First-principles data

4H-SiC in P63mc, Ca on C's site, site 2b at 1/3 2/3 0.44 / DFT-HSE06 / zero phonon line (electron capture at charge +3) 2.14 eV / mean phonon energy (electron capture at charge +3) 90 meV
Co7H in R-3m / DFT-r2SCAN / density 8.77 g/cm³ / cohesive energy 4.40 eV/atom / states at Fermi level 0.53 per eV per atom
Ag4SbSe5 in I4/m / DFT-r2SCAN / elastic constant (C11) 98.4 GPa / elastic constant (C12) 48.6 GPa / elastic constant (C13) 48.1 GPa / elastic constant (C33) 139 GPa / elastic constant (C44) 18.7 GPa / elastic constant (C66) 23.1 GPa
Pt4La2As3P in P-4m2 / DFT-r2SCAN / mean Bader charge (La) 1.68 e / mean Bader charge (Pt) -0.72 e / mean Bader charge (As) -0.09 e / mean Bader charge (P) -0.23 e